DFT results

compound, symmetry, functional, result
SnGeS₂, Cm, r²SCAN+rVV10, conventional cell volume 181.4 Å³; number of atoms in the cell 8
BiSbTe3, P21/m, PET-OMat-S+D3(BJ) (machine-learned potential), conventional cell volume 328.6 Å³; number of atoms in the cell 10; volume per atom 32.86 Å³
Pd₅B₂, C2/c, DFT-r2SCAN, conventional cell volume (Z = 4) 347.8 Å³
SrAgAl₃, I4mm, DFT-r2SCAN, conventional cell volume 217.9 Å³; number of formula units Z 2